Calculated properties

Al₈CoFeMn₂ (I4/mmm) / DFT-HSE06 (remark: doubtful) / unit cell volume 310.0 Å³ / number of atoms in the cell 24 / volume per atom 12.92 Å³